Calculated properties

triclinic C6H16O4SSn [P-1, triclinic]
functional: r2SCAN+rVV10
nearest neighbours (H–C): 1.09 Å
nearest neighbours (C–O): 1.43 Å
nearest neighbours (O–S): 1.45 Å
nearest neighbours (Sn–C): 2.11 Å

tetragonal NbScGe [P4/nmm, tetragonal]
functional: r²SCAN
nearest neighbours (Nb–Nb): 2.76 Å
nearest neighbours (Nb–Ge): 2.77 Å
nearest neighbours (Sc–Ge): 2.85 Å